Hf2Cr2C3 [No. 12], (31-1)-oriented surface, outermost layer Cr, subsurface Hf2C3 by DFT-r2SCAN => work function 3.87 eV
Ba2Rh [No. 164], (10-10)-oriented surface, 15.4 Å film by DFT-r2SCAN => work function 1.83 eV
PtNi2Cu3 [P3m1], (11-20) surface, 6.5 Å film by DFT-PBEsol => work function 4.77 eV
Ca2FeRhO6 [P-1], (001) surface, ending in half a plane of Fe over O by DFT-r2SCAN => work function 4.39 eV
NbAu [No. 67], (110)-oriented surface, outermost layer a half-occupied layer of NbAu, subsurface NbAu by DFT-r2SCAN => work function 4.33 eV
ScAuSi [No. 187], (10-10)-oriented surface, outermost layer a half-occupied layer of Sc, subsurface Si by DFT-r2SCAN => work function 2.97 eV
Ba4BiI5 [No. 71], (100)-oriented surface, 7.7 Å film by DFT-PBEsol => work function 3.15 eV
LaNiZn [No. 189], (11-21)-oriented surface, outermost layer a half-occupied layer of Zn, subsurface Ni by DFT-r2SCAN => work function 3.28 eV
Sc8ZrN6 [No. 148], (0001)-oriented surface by DFT-r2SCAN => work function 4.52 eV
HoNiB4 [No. 139], (101)-oriented surface, outermost layer a half-occupied layer of B, subsurface Ho by DFT-r2SCAN => work function 3.94 eV
B20 CoSi [No. 198], (111)-oriented surface, outermost layer Co, subsurface 3 Si by DFT-r2SCAN => work function 4.74 eV; vs experiment: CoSi (P213): work function 4.87 eV (polycrystal)
BaRhGe3 [I4mm], (001) surface, ending in Ba over Ge by DFT-r2SCAN => work function 2.07 eV
SrMgAgZn [No. 160], (11-20)-oriented surface, 9.3 Å film by WC => work function 2.74 eV
Zr6NO2 [Pnnm], (001) surface, 14.6 Å film by DFT-PBEsol => work function 3.02 eV
LaBi [No. 225], (110)-oriented surface, outermost layer LaBi, subsurface LaBi by r2SCAN+rVV10 => work function 3.58 eV
FeGa [No. 123], (112)-oriented surface by DFT-r2SCAN => work function 4.40 eV
Fe5Al8 [I-43m], (211) surface, ending in half a plane of Al over 2 Al and 2 Al by DFT-r2SCAN => work function 4.30 eV
Ba3Sc2O7 [No. 139], (101)-oriented surface, outermost layer Ba, subsurface O, Ba and O by DFT-r2SCAN => work function 3.47 eV
LaPd6Cu6 [No. 71], (100)-oriented surface by DFT-r2SCAN => work function 4.25 eV
MgIn2Ga2 [P4/mbm], (100) surface, 7.2 Å film by BEEF-vdW => work function 4.14 eV
ZrNbSb [No. 62], (100)-oriented surface, 11.0 Å film by r2SCAN+SOC => work function 3.02 eV
Sc6MgIn [No. 123], (101)-oriented surface, outermost layer ScMg, subsurface 2 Sc by DFT-r2SCAN => work function 3.20 eV
YPtIn [P-62m], (0001) surface, ending in Pt2In3 over Y3Pt by DFT-r2SCAN => work function 4.10 eV
BaNb4O6 [No. 123], (101)-oriented surface, outermost layer a half-occupied layer of BaNb, subsurface NbO2 by DFT-r2SCAN => work function 2.81 eV
MgTi4Co5 [No. 123], (110)-oriented surface by DFT-r2SCAN => work function 4.25 eV
LaAuGe [No. 187], (11-20)-oriented surface, 11.0 Å film by DFT-PBEsol => work function 3.82 eV
Hf2Nb3TiC6 [C2/m], (110) surface, 9.0 Å film by DFT-PBEsol => work function 3.46 eV
Ga [No. 58], (110)-oriented surface by DFT-r2SCAN => work function 4.18 eV; vs experiment: Ga (Cmce): work function 4.12 eV (photoelectric)
SmMgPd [No. 189], (0001)-oriented surface, outermost layer Mg3Pd2, subsurface Sm3Pd by DFT-r2SCAN => work function 3.49 eV
KAgF5 [C2/m], (100) surface, 8.5 Å film by DFT-PBEsol => work function 8.64 eV
ScPd2Zn2 [No. 12], (110)-oriented surface, outermost layer Sc, subsurface Zn by DFT-r2SCAN => work function 2.84 eV
AcGe3 [No. 194], (10-10)-oriented surface by DFT-r2SCAN => work function 2.55 eV